Calculated properties

Li$_{4}$Zn$_{4}$AsP$_{3}$ (space group Cm)
functional: MACE-MPA-0+D3(BJ) (machine-learned potential)
transverse speed of sound in a polycrystal: 2.911 km/s
elastic Debye temperature: 392.1 K